Within r2SCAN, Li4ZnAl3 in P-4m2 is found to have an interband ε2 (0.5 eV) of 43, an interband ε2 (0.75 eV) of 29, an interband ε2 (1 eV) of 7.0, an interband ε2 (1.25 eV) of 2.7, an interband ε2 (1.5 eV) of 2.6 and an interband ε2 (2 eV) of 18.
Within r2SCAN, orthorhombic Rh6InGa5 in Cmmm is found to have an interband ε2 (3 eV) of 12 and an interband ε2 (5 eV) of 4.7.
trigonal YHfCu2Sn2 in P-3m1 was studied in r2SCAN, where its interband ε2 (0.5 eV) equals 28, its interband ε2 (0.75 eV) equals 31, its interband ε2 (1 eV) equals 26, its interband ε2 (1.25 eV) equals 18, its interband ε2 (1.5 eV) equals 15 and its interband ε2 (2 eV) equals 18.
TaV2B in Cmcm was studied in r2SCAN, where its interband ε2 (0.5 eV) equals 71, its interband ε2 (0.75 eV) equals 50, its interband ε2 (1 eV) equals 37, its interband ε2 (1.25 eV) equals 32, its interband ε2 (1.5 eV) equals 29 and its interband ε2 (2 eV) equals 24.
gray arsenic in R-3m was studied in r2SCAN+rVV10, where its interband ε2 (0.5 eV) equals 34, its interband ε2 (0.75 eV) equals 32, its interband ε2 (1 eV) equals 28, its interband ε2 (1.25 eV) equals 25, its interband ε2 (1.5 eV) equals 25 and its interband ε2 (2 eV) equals 23.
orthorhombic Nb12Sn3Ge in Pmmm was studied in r2SCAN, where its interband ε2 (3 eV) equals 21 and its interband ε2 (5 eV) equals 9.6.
Within r2SCAN+rVV10, TiSbTe4 in C2/m is found to have an interband ε2 (0.5 eV) of 17, an interband ε2 (0.75 eV) of 20, an interband ε2 (1 eV) of 22, an interband ε2 (1.25 eV) of 20, an interband ε2 (1.5 eV) of 17 and an interband ε2 (2 eV) of 12.
tetragonal SrRu2Sn2B in P4/mmm was studied in r2SCAN, where its interband ε2 (0.5 eV) equals 10, its interband ε2 (0.75 eV) equals 13, its interband ε2 (1 eV) equals 30, its interband ε2 (1.25 eV) equals 18, its interband ε2 (1.5 eV) equals 15 and its interband ε2 (2 eV) equals 13.
monoclinic AgZn2In2 in C2/c was studied in r2SCAN, where its interband ε2 (0.5 eV) equals 106, its interband ε2 (0.75 eV) equals 82, its interband ε2 (1 eV) equals 59, its interband ε2 (1.25 eV) equals 43, its interband ε2 (1.5 eV) equals 34 and its interband ε2 (2 eV) equals 21.
monoclinic Y4SnAsSe2 in P2/m was studied in r2SCAN+rVV10, where its interband ε2 (3 eV) equals 8.7 and its interband ε2 (5 eV) equals 7.7.
Within r2SCAN, cubic ScHfNiIr in F-43m is found to have an interband ε2 (3 eV) of 8.6 and an interband ε2 (5 eV) of 13.
Within r2SCAN, tetragonal YScPd2 in P4/mmm is found to have an interband ε2 (3 eV) of 4.5 and an interband ε2 (5 eV) of 9.3.